First-principles data

## Ca3MnO4 [C2/m]
r2SCAN+U results
largest on-site spin moment (sphere-integrated): 4.34 μB

## triclinic Mn$_{2}$MoSe$_{4}$ [#1]
r²SCAN results
largest on-site spin moment (sphere-integrated): 3.48 μB

## orthorhombic YBiRu$_{2}$O$_{7}$ [#74]
r²SCAN results
largest on-site spin moment (sphere-integrated): 1.11 μB
energy of the lowest competing magnetic order relative to the lowest altermagnetic order: -2.2 meV per magnetic atom

## rhombohedral Cs$_{4}$CdNi$_{3}$F$_{12}$ [#166]
r2SCAN+U results
largest on-site spin moment (sphere-integrated): 1.75 μB

## monoclinic Fe$_{2}$F$_{5}$·2H$_{2}$O [#15]
r2SCAN+U results
largest on-site spin moment (sphere-integrated): 4.08 μB
average spin splitting in the highest 1 eV of occupied states: 0.017 eV
average spin splitting in the lowest 1 eV of unoccupied states: 0.007 eV
energy of the lowest competing magnetic order relative to the lowest altermagnetic order: 0.3 meV per magnetic atom
experiment: Fe2F5(H2O)2 (phase not stated): ordered moment = 3.86 μB (for Fe, 30 K, Fe2+, neutron powder diffraction)

## hexagonal Mn$_{4}$GeC$_{2}$As [#187]
r²SCAN results
largest on-site spin moment (sphere-integrated): 2.25 μB
average spin splitting in the highest 1 eV of occupied states: 0.023 eV
average spin splitting in the lowest 1 eV of unoccupied states: 0.021 eV
highest degree of spin polarisation of an electric current: 0.0 %
energy of the lowest competing magnetic order relative to the lowest altermagnetic order: 4.0 meV per magnetic atom

## Ra2MnSi2O7 [P-421m]
r2SCAN+U results
largest on-site spin moment (sphere-integrated): 4.10 μB
average spin splitting in the highest 1 eV of occupied states: 0.001 eV
average spin splitting in the lowest 1 eV of unoccupied states: 0.00 eV
energy of the lowest competing magnetic order relative to the lowest altermagnetic order: 0.1 meV per magnetic atom

## Ni2CrO2(BO3) [Pbam]
r2SCAN+U results
largest on-site spin moment (sphere-integrated): 2.44 μB
average spin splitting in the highest 1 eV of occupied states: 0.009 eV
average spin splitting in the lowest 1 eV of unoccupied states: 0.003 eV
energy of the lowest competing magnetic order relative to the lowest altermagnetic order: 2.9 meV per magnetic atom

## monoclinic Ag$_{3}$FeV$_{2}$O$_{8}$ [#15]
r2SCAN+U results
largest on-site spin moment (sphere-integrated): 4.00 μB
energy of the lowest competing magnetic order relative to the lowest altermagnetic order: -2.8 meV per magnetic atom

## rhombohedral Mg$_{3}$Ni$_{3}$PtO$_{8}$ [#166]
r2SCAN+U results
largest on-site spin moment (sphere-integrated): 1.71 μB

## triclinic SrAg$_{2}$NpBr$_{8}$ [#2]
r2SCAN+U results
largest on-site spin moment (sphere-integrated): 3.00 μB

## orthorhombic V$_{4}$SiTe$_{4}$ [#55]
r2SCAN+rVV10 results
largest on-site spin moment (sphere-integrated): 0.59 μB

## Sc3MnGa3Si2 [P-62m]
r²SCAN results
largest on-site spin moment (sphere-integrated): 3.11 μB

## cubic MgNbMn$_{4}$ [#216]
r²SCAN results
largest on-site spin moment (sphere-integrated): 2.80 μB
energy of the lowest competing magnetic order relative to the lowest altermagnetic order: -41 meV per magnetic atom

## cubic Y$_{2}$MnTe$_{4}$ [#227]
r2SCAN+rVV10 results
largest on-site spin moment (sphere-integrated): 4.41 μB

## triclinic CaTi$_{4}$O$_{8}$ [#2]
r2SCAN+U results
largest on-site spin moment (sphere-integrated): 0.65 μB
energy of the lowest competing magnetic order relative to the lowest altermagnetic order: -8.4 meV per magnetic atom

## triclinic Mg$_{2}$MnAsO$_{6}$ [#1]
r2SCAN+U results
largest on-site spin moment (sphere-integrated): 3.32 μB

## monoclinic Sr$_{3}$FeSb$_{2}$O$_{9}$ [#12]
r2SCAN+U results
largest on-site spin moment (sphere-integrated): 3.38 μB

## double perovskite La$_{2}$MnTiO$_{6}$
r2SCAN+U results
largest on-site spin moment (sphere-integrated): 4.18 μB
energy of the lowest competing magnetic order relative to the lowest altermagnetic order: -1.6 meV per magnetic atom

## monoclinic BaCo$_{3}$O$_{6}$ [#12]
r2SCAN+U results
largest on-site spin moment (sphere-integrated): 1.04 μB

## orthorhombic Cr$_{2}$PdAu$_{8}$ [#71]
r²SCAN results
largest on-site spin moment (sphere-integrated): 3.67 μB

## Cu2US4 [Imma, no. 74]
r²SCAN results
largest on-site spin moment (sphere-integrated): 1.21 μB
energy of the lowest competing magnetic order relative to the lowest altermagnetic order: -5.9 meV per magnetic atom

## monoclinic RbMnP$_{2}$O$_{7}$ [#14]
r2SCAN+U results
largest on-site spin moment (sphere-integrated): 3.38 μB
energy of the lowest competing magnetic order relative to the lowest altermagnetic order: -7.3 meV per magnetic atom

## orthorhombic YZrCo$_{8}$B$_{2}$ [#65]
r²SCAN results
largest on-site spin moment (sphere-integrated): 1.93 μB

## U3Fe2Si7 [Cmmm]
r²SCAN results
largest on-site spin moment (sphere-integrated): 2.16 μB

## Sc2PuI6 [C2/m]
r2SCAN+rVV10 results
largest on-site spin moment (sphere-integrated): 5.41 μB

## Gd6Mg23C [Fm-3m]
r²SCAN results
largest on-site spin moment (sphere-integrated): 7.11 μB
energy of the lowest competing magnetic order relative to the lowest altermagnetic order: -50 meV per magnetic atom

## orthorhombic Y$_{3}$Co$_{3}$Ni [#63]
r²SCAN results
largest on-site spin moment (sphere-integrated): 1.57 μB
energy of the lowest competing magnetic order relative to the lowest altermagnetic order: -66 meV per magnetic atom

## tetragonal CeNi$_{2}$P$_{2}$ [#139]
r²SCAN results
largest on-site spin moment (sphere-integrated): 0.70 μB

## tetragonal CuFeCl$_{4}$ [#112]
r2SCAN+U+rVV10 results
largest on-site spin moment (sphere-integrated): 3.83 μB
energy of the lowest competing magnetic order relative to the lowest altermagnetic order: -1.7 meV per magnetic atom

## trigonal FeIr$_{2}$ [#164]
r²SCAN results
largest on-site spin moment (sphere-integrated): 3.06 μB

## orthorhombic (NH$_{4}$)$_{2}$FeF$_{5}$·H$_{2}$O [#60]
r2SCAN+U+rVV10 results
largest on-site spin moment (sphere-integrated): 4.06 μB
energy of the lowest competing magnetic order relative to the lowest altermagnetic order: -2.5 meV per magnetic atom